First-principles data

compound & space group & method & electron drift mobility in the photodiode [cm2/V·s] & μh (photodiode) [cm2/V·s] \\
\hline
BiIn₃S₆ & P2₁/m & AMSET (on r²SCAN's bands) & 8.2 & 2.7 \\
CdGaAsS & I2₁2₁2₁ & AMSET (on r²SCAN's bands) & 812.3 & 88.9 \\
SrGe4O9 & P321 & AMSET (on r²SCAN's bands) & 28.5 & 0.8 \\